First-principles data

| crystal | symmetry | system | theory | remark | enthalpy of formation [eV atom⁻¹] | measured |
|---|---|---|---|---|---|---|
| triclinic Pb₃SSeSn₃Te₄ | P1 | 2 + 2 superlattice | hybrid DFT (HSE06) | - | -0.40 | - |
| rocksalt TeYb | - | - | r2SCAN, corrected for spin-orbit coupling | - | -1.79 | - |
| rhombohedral Bi₆O₁₂Te | R3̄ | - | DFT (r2SCAN) | - | -1.28 | - |
| cubic Ni₄ScZn | F4̄3m | - | N12 | - | -0.42 | - |
| monoclinic C₃ScTiW₂ | Cm | - | DFT (r2SCAN) | - | -0.52 | - |
| NbW3SSe7 | P3m1 | - | DFT (LDA) | doubtful: it includes the strain energy of another functional's geometry | -0.67 | - |
| monoclinic F₆InKRb₂ | - | - | DFT (r2SCAN) | - | -3.00 | - |
| Zr3W2 | I4/mmm | - | hybrid DFT (HSE06) | - | 0.28 | - |
| tetragonal CdMg₄SSe₄ | I4̄m2 | - | hybrid DFT (HSE06) | - | -1.31 | - |
| delta-MoN | P6₃mc | - | HSE06+D3 | - | -0.50 | MoN (phase not stated): formation enthalpy = -70 kJ/mol |
| rhombohedral Cd₃Mg₂Se₃Te₂ | R3m | - | DFT (LDA) | doubtful: it includes the strain energy of another functional's geometry | -0.63 | - |
| NaAsS2 | P21/c | - | r2SCAN+D3 | - | -0.73 | - |